Calculated properties

- monoclinic CuCsSbSe$_{3}$ in P2$_{1}$/m: r²SCAN+rVV10 resistivity times mean free path along worst axis 448 ×10⁻¹⁶ Ω m²
- Mg(0001)/Al-ended 211 MAX-type Ti$_{2}$AlN(0001) interface: r²SCAN+rVV10 work of separation 1.73 J/m², work of adhesion (at most twice the metal's surface energy) 1.33 J/m², contact angle 0 degrees, spacing 2.46 Å
- monoclinic CuSrSbOSe$_{2}$ in P2$_{1}$/m, F atom occupying a Se lattice site, site 2e at 0.58 0.25 0.71, in the growth that favours it most: r²SCAN with HSE06 band edges formation energy with Fermi level at valence band top (charge +1) 0.77 eV, formation energy with Fermi level at valence band top (charge 0) 1.92 eV, formation energy with Fermi level at valence band top (charge -1) 2.85 eV, formation energy with Fermi level at valence band top (charge -2) 4.54 eV, formation energy with Fermi level at valence band top (charge -3) 6.31 eV
- tetragonal Li$_{2}$CN$_{2}$ in I4/mmm, N vacancy: hybrid DFT (HSE06) transition level above valence band (+1/0) 3.86 eV, transition level below conduction band (+1/0) 1.03 eV, transition level above valence band (0/-1) 4.85 eV, transition level below conduction band (0/-1) 0.04 eV
- Ca5Ga6O14 in Cmc21, Mn on Ga's site, site 8b at 0.14 0.15 0.74: r²SCAN with HSE06 band edges zero phonon line (electron capture at charge +1) 2.54 eV, relaxation energy (electron capture at charge +1) 1.44 eV, mean phonon energy (electron capture at charge +1) 74 meV, lower bound on the Huang Rhys factor (electron capture at charge +1) 19.5, emission peak if radiative (electron capture at charge +1) 1.09 eV
- cubic FeNiSr$_{2}$O$_{6}$ in Fm$\bar{3}$m: r²SCAN+U plasma frequency 3.55 eV, rms Fermi velocity 4.00 ×10⁵ m/s, resistivity times mean free path 19.2 ×10⁻¹⁶ Ω m², spin polarisation of current 69 %
- monoclinic V$_{4}$TiMnO$_{12}$ in C2: r²SCAN+U quadrupole coupling size (Ti) 13.6 MHz, highest NQR line (Ti) 2.87 MHz
- Zr5VFe4 in P4/mmm: DFT (r2SCAN) states at the Fermi level 0.47 per eV per atom
- monoclinic Sn$_{4}$AgCu in C2/c: DFT (r2SCAN) volume 23.8 Å³/atom
- tetragonal Sn$_{2}$ZrBaO$_{6}$ in P4mm: PBEsol+U (remark: doubtful) hole mass (harmonic mean over directions) 1.786 m_e
- hexagonal Ga$_{3}$Sc$_{5}$ in P6$_{3}$/mcm: DFT (r2SCAN) plasma frequency 1.82 eV, rms Fermi velocity 1.55 ×10⁵ m/s, resistivity times mean free path 26.1 ×10⁻¹⁶ Ω m², lowest plasma frequency 1.75 eV, highest plasma frequency 1.85 eV, resistivity times mean free path along best axis 24.4 ×10⁻¹⁶ Ω m²
- Zr2Pt2AlSb in I-42d: DFT (r2SCAN) (remark: signs depend on the cell's orientation) electrons' part of the Pockels coefficient (r41) -0.67 pm/V, electrons' part of the Pockels coefficient (r63) -0.68 pm/V
- monoclinic CrNa$_{2}$Cl$_{4}$ in P2$_{1}$/c: r²SCAN+U elastic constant (C44) 15.8 GPa, elastic constant (C55) 10.8 GPa, elastic constant (C66) 15.7 GPa, elastic constant (C15) 4.2 GPa, elastic constant (C25) 0.3 GPa, elastic constant (C35) 3.6 GPa
- monoclinic Ag$_{2}$Sr$_{5}$F$_{12}$ in C2/m: DFT (r2SCAN) (remark: has imaginary modes; without LO-TO splitting) top optical phonon 385 cm-1
- monoclinic NiMnY$_{2}$O$_{6}$ in C2/m, neutral Y vacancy, 40-atom cell, from the pure elements: GAM (remark: doubtful: it includes the strain energy of another functional's geometry) defect formation energy 8.59 eV
- triclinic NbCuO$_{4}$ in P$\bar{1}$: DFT (r2SCAN) volume 11.3 Å³/atom